Simulation summary

- C8H8BrNO (P-1): r2SCAN + SOC energy separation of the spin-split valence bands 0.00 meV, linear-in-k valence-band spin-splitting parameter 0.00 eV Å, CB spin splitting 0.00 meV, CB spin-splitting coefficient α 0.00 eV Å
- Fr2NaLuI6 (Fm-3m): r2SCAN + SOC energy separation of the spin-split valence bands 0.00 meV, linear-in-k valence-band spin-splitting parameter 0.00 eV Å, CB spin splitting 0.00 meV, CB spin-splitting coefficient α 0.00 eV Å
- monoclinic HfSnS4 (C2/m): r2SCAN + SOC energy separation of the spin-split valence bands 0.00 meV, linear-in-k valence-band spin-splitting parameter 0.00 eV Å, CB spin splitting 0.00 meV, CB spin-splitting coefficient α 0.00 eV Å
- monoclinic C9H14N2O6 (P2_1): r2SCAN + SOC energy separation of the spin-split valence bands 0.00 meV, CB spin splitting 0.00 meV